Calculated properties

Crystal  Space group  Method  Result
Y6AgTe5  C2/m  r2SCAN+rVV10  ρλ along the worst axis 42.6 ×10⁻¹⁶ Ω m²
Hf5Ir3  P63/mcm  r²SCAN  D(EF) with spin-orbit interaction 0.89 per eV per atom; E_coh (SOC) 7.03 eV atom⁻¹
Ga2Pd4FeMn  P4/mmm  r²SCAN  principal EFG component Vzz at the Mn site -0.16 ×10²¹ V/m²; EFG asymmetry parameter η at the Mn site 0.00; magnitude of the Mn quadrupole coupling constant 1.26 MHz; highest Mn NQR frequency 0.378 MHz; principal EFG component Vzz at the Fe site 2.07 ×10²¹ V/m²; EFG asymmetry parameter η at the Fe site 0.00
ZnMg3SeTe3  P3m1  HSE06  calculated E_gap 2.4 eV
Ag3YCa  Cmcm  r²SCAN  unscreened Drude ħω_p 4.34 eV; lowest unscreened intraband plasma energy over electric-field directions 3.63 eV; ħω of the lowest plasmon 9.98 eV; plasmonic quality factor −ε1/ε2 at 633 nm 1.3; solar energy absorption of an opaque layer 28 %; daylight transmission at 10 nm thickness 45 %
Sn2Ge2STe2Se  Pm  rev-vdW-DF2  lowest q = 0 optical phonon frequency ν_opt (minus sign if imaginary) 22.57 cm^-1
Cs2CeZnO4  I-4  r²SCAN  ⟨q_Bader⟩(Cs) 0.83 e; ⟨q_Bader⟩(Ce) 2.21 e; ⟨q_Bader⟩(Zn) 1.28 e; ⟨q_Bader⟩(O) -1.29 e
V4SnO12  C2  r²SCAN  G-modulus 23 GPa; Young's modulus of elasticity 59 GPa
AuCs4BrF2  I4/mmm  r2SCAN+rVV10 shifted to the HSE06 gap  refractive index extrapolated to infinite wavelength 1.76; optical dielectric constant 3.10; real refractive index (589 nm) 1.83; long-wavelength refractive-index anisotropy 0.014; Δn at 589 nm 0.018; Vd 14
Nb2Cr4C3  P4mm  r²SCAN  maximum magnetic moment on an individual atom 2.41 Bohr magnetons; μ_0M_s 0.00 T; unsigned degree of spin polarisation at EF 0.00 %
PtPdV2  Cmmm  r²SCAN  ΔHf -0.4 eV atom⁻¹
PtSnS  P213  r²SCAN  calculated E_gap 0.9 eV